At the PBE level, CaRh2 [Fd-3m] shows a unit cell volume (24 atoms) of 432.7 Å³ and a volume per atom of 18.03 Å³.

According to r2SCAN, Ba3Pt3Zn2 intermetallic [Cmcm, orthorhombic] has a unit cell volume of 870.4 Å³ and a number of atoms in the cell of 32.

At the HSE06 level, Ta5Co intermetallic [P2/m, monoclinic] shows a unit cell volume (6 atoms) of 102.2 Å³.

At the PET-OMAD-S+D3(BJ) (machine-learned potential) level, ordered WSe1.75Te0.25 [P3m1, trigonal] shows a unit cell volume of 231.8 Å³ and a number of atoms in the cell of 12.

At the r2SCAN level, Y3Ir3Ga [Cmcm] shows a unit cell volume (28 atoms) of 577.4 Å³.

At the PET-OMat-S (machine-learned potential) level, Be3SbBi [Pmm2] shows a unit cell volume (5 atoms) of 99.76 Å³.

According to PBE, Li2TaNbO6 [R3] has a unit cell volume (hexagonal axes, 30 atoms) of 325.5 Å³.

At the LDA level, ZrNbAl4 intermetallic [P6/mmm, hexagonal] shows a unit cell volume (Z = 1) of 99.14 Å³.